{"compound": "La2Au2ZnSn", "space_group": "No. 26", "method": "r²SCAN", "bulk modulus B0 [GPa]": 72}